Calculated properties

SrCa2(O2)3 (C2/c) by G₀W₀@r²SCAN, before the exciton → calculated band gap by G0W0, before the exciton 6.28 eV
O6WY2 (I-42m, #121) by G₀W₀@r²SCAN, before the exciton → calculated band gap by G0W0, before the exciton 6.48 eV
C16H8N4Se (P2_1, #4) by G₀W₀@r²SCAN, before the exciton → calculated band gap by G0W0, before the exciton 1.13 eV